DFT (LDA) run on Ga2C (space group P-3m1) finished: volume of the unit cell = 37.09 Å³, number of formula units Z = 1
PET-OMat-S (machine-learned potential) run on CoPd2Pt2Ni4 (space group Imm2) finished: volume of the unit cell = 235.2 Å³, number of atoms in the cell = 18
PET-OMat-S (machine-learned potential) run on Bi2TaSbO10 (space group P4mm) finished: volume of the unit cell (14 atoms) = 301.2 Å³
DFT-r2SCAN run on Sr2ScGaO5 (space group Ima2) finished: volume of the unit cell (Z = 4) = 510.1 Å³, volume per atom = 14.17 Å³